compound; symmetry; system; functional; result
NaInS2 (01-12); R-3m, No. 166; terminated by S over NaIn; r2SCAN; "energy of occupied surface states above the valence band maximum 0.43 eV; directionally averaged tensile surface stress 0.5 N/m"
potassium tetrafluoroargentate(III); I4/mcm, No. 140; (112) slab, terminated by F over 2 F; r2SCAN; "energy of occupied surface states above the valence band maximum 0.33 eV; directionally averaged tensile surface stress -0.1 N/m"
MgAu2F8; P21/c; (001) surface, ending in F over F and Au; r2SCAN; "energy of occupied surface states above the valence band maximum 0.44 eV; directionally averaged tensile surface stress -0.4 N/m"
ordered Hf0.5Ti0.5O2 (100); I-4m2, No. 119; terminated by HfTiO4 over HfTiO4; r2SCAN; "energy of occupied surface states above the valence band maximum 0.19 eV; directionally averaged tensile surface stress 2.0 N/m"
C14H14Cl2N4Pb (102); P2/c, No. 13; terminated by H over H and CH2Cl; r2SCAN+rVV10; "energy of occupied surface states above the valence band maximum 0.15 eV; offset of the empty surface band minimum below the bulk CBM 0.20 eV; directionally averaged tensile surface stress 0.1 N/m"
LaTa3O9; Pnma; (100) surface, ending in Ta2O3 over O; r2SCAN; "energy of occupied surface states above the valence band maximum 0.17 eV; directionally averaged tensile surface stress 1.7 N/m"
C10H8Cl2N2OPb (101); C2, No. 5; terminated by H over H and HCl; r2SCAN+rVV10; "energy of occupied surface states above the valence band maximum 0.12 eV; offset of the empty surface band minimum below the bulk CBM 0.13 eV; directionally averaged tensile surface stress 0.0 N/m"
rock salt manganese(II) oxide (110); -; terminated by MnO over MnO; r2SCAN+U; "energy of occupied surface states above the valence band maximum 0.59 eV; offset of the empty surface band minimum below the bulk CBM 0.73 eV; directionally averaged tensile surface stress 2.4 N/m"
CaB2O(OH)6·2H2O; P-1; (100) surface, ending in H over O; r2SCAN+rVV10; "energy of occupied surface states above the valence band maximum 0.34 eV; offset of the empty surface band minimum below the bulk CBM 0.10 eV; directionally averaged tensile surface stress -0.1 N/m"
beryllium metaphosphate (100); C222_1, No. 20; terminated by a half layer of O over a half layer of P, 2 O, a half layer of O and Be2P; r2SCAN; "energy of occupied surface states above the valence band maximum 1.59 eV; offset of the empty surface band minimum below the bulk CBM 2.35 eV; directionally averaged tensile surface stress 1.0 N/m"
TiO(SO4); C2/c; (010) surface, ending in 2 O over 2 O and Ti; r2SCAN; "energy of occupied surface states above the valence band maximum 0.18 eV; directionally averaged tensile surface stress 0.0 N/m"
normal spinel manganese gallate (110); -; terminated by a half layer of Ga over O; r2SCAN+U; "energy of occupied surface states above the valence band maximum 1.09 eV; offset of the empty surface band minimum below the bulk CBM 0.54 eV; directionally averaged tensile surface stress 2.2 N/m"
Ba4Mn3O10; Cmce; (010) surface, ending in BaO over Mn; r2SCAN+U; "energy of occupied surface states above the valence band maximum 0.11 eV; directionally averaged tensile surface stress 0.9 N/m"